KAg$_{3}$S$_{2}$ (Fd-3m, #227); r2SCAN; V$_{zz}$ at the S nucleus 2.26 ×10²¹ V/m²; S-site field-gradient asymmetry parameter 0.00; modulus of the sulfur nuclear quadrupole coupling e²Qq/h 3.79 MHz; S NQR frequency ν$_{NQR}$ (highest line) 1.89 MHz
Y$_{3}$RhSn$_{3}$Ge$_{2}$ (P-62m, #189); r2SCAN; V$_{zz}$ at the Ge nucleus -13.2 ×10²¹ V/m²; Ge-site field-gradient asymmetry parameter 0.00; modulus of the germanium nuclear quadrupole coupling e²Qq/h 62.4 MHz; Ge NQR frequency ν$_{NQR}$ (highest line) 10.4 MHz